C₅₄H₅₈Si₂ (space group P1̄) by rVV10 -> volume of the conventional unit cell 1039 Å³, number of formula units Z 1, volume per atom 9.113 Å³
Sb₆O₁₃ (space group Imm2) by r2SCANh -> cell volume V 541.9 Å³, number of formula units Z 2
ordered Hg₀.₅Cd₀.₅Te (space group P3₂21) by HSE06+D3 -> unit cell volume (12 atoms) 352.7 Å³
Sc7Zr10Ru3 (space group P1) by r2SCAN -> unit cell volume 427.0 Å³, number of atoms in the cell 20
Cd₃Zn₃SeTe₅ (space group Cm) by PET-OMat-S (machine-learned potential) -> cell volume 764.0 Å³, number of formula units Z 2
zinc-blende BeSe (space group F-43m) by HSE06 -> unit-cell volume (8 atoms) 136.7 Å³
GaAl₃As₄ (space group P4̄3m) by PBEsol -> unit cell volume 182.9 Å³, number of formula units Z 1
SrCu₂₃O₂₄ (space group P1̄) by r2SCAN+U -> cell volume (Z = 1) 520.8 Å³, volume per atom 10.85 Å³